Simulation summary

compound, symmetry, method, remark, formation energy [eV per atom]
C3Ta2TiW, R3m, hybrid DFT (HSE06), doubtful: it includes the strain energy of another functional's geometry, -0.61
Er2ScTe6Tl3, C2/m, r2SCAN+rVV10, -, -1.17
fcc argon, Fm-3m, r2SCAN+rVV10, -, -0.11
cubic cesium lead trichloride, -, revPBE, -, -1.52